DFT results

Ba4Sc3TcO12 [No. 229], ion: H, by: interstitial, directions: 3; a search for hops corrected in HSE06 (with a learned potential, which alone relaxed some or all structures); E_m (H_i, 3D, HSE06) 0.19 eV